Computed values

Task: estimate the r2SCAN result for Pd₉VSb₂ in P4/mmm, #123.
Answer: DOS(EF) (with SOC) 0.63 per eV per atom

Q: What does r2SCAN give for Y3Ir7Zn2 in R-3m?
A: The DOS(EF) (with SOC) is 0.59 per eV per atom and the cohesive energy Ec including the spin-orbit interaction is 5.72 eV/atom.

Q: What does r²SCAN+rVV10 give for Y6BiSb2As3 in C2/m?
A: The DOS(EF) (with SOC) is 0.13 per eV per atom.

Q: What does r2SCAN give for AmYN₂ in R3̄m, #166?
A: The DOS(EF) (with SOC) is 0.63 per eV per atom.

Q: What does r2SCAN give for SnAu₃Mg₂Sr₃ in Amm2, #38?
A: The DOS(EF) (with SOC) is 0.58 per eV per atom.

Task: estimate the r2SCAN result for Pt₄Ce₃ in R3̄, #148.
Answer: DOS(EF) (with SOC) 1.21 per eV per atom

Q: What does r2SCAN give for V5Re4 in I4/mmm?
A: The DOS(EF) (with SOC) is 0.49 per eV per atom.

Q: What does r2SCAN give for AuSr in Pnma, #62?
A: The DOS(EF) (with SOC) is 0.51 per eV per atom.

Task: estimate the r2SCAN result for Sn₂YBa₃O₉ in P3̄m1, #164.
Answer: DOS(EF) (with SOC) 0.40 per eV per atom

Q: What does r2SCAN give for Au₅LaGe₂ in Immm, #71?
A: The DOS(EF) (with SOC) is 0.34 per eV per atom.

Q: What does r2SCAN give for CsCl-type RuHf?
A: The DOS(EF) (with SOC) is 0.17 per eV per atom and the cohesive energy Ec including the spin-orbit interaction is 6.94 eV/atom.

Q: What does r²SCAN+rVV10 give for SnInSe₂ in R3̄m, #166?
A: The DOS(EF) (with SOC) is 0.46 per eV per atom.

Q: What does r2SCAN give for Pt₆PdGe in Fmmm, #69?
A: The DOS(EF) (with SOC) is 1.09 per eV per atom.

Q: What does r2SCAN give for AlCrHf in Amm2, #38?
A: The DOS(EF) (with SOC) is 0.65 per eV per atom and the cohesive energy Ec including the spin-orbit interaction is 4.62 eV/atom.

Q: What does r2SCAN give for WPt8Zn2 in C2/m?
A: The DOS(EF) (with SOC) is 0.60 per eV per atom and the cohesive energy Ec including the spin-orbit interaction is 5.02 eV/atom.

Task: estimate the r2SCAN result for Pu4Fe3Al16 in P4/mmm.
Answer: DOS(EF) (with SOC) 0.63 per eV per atom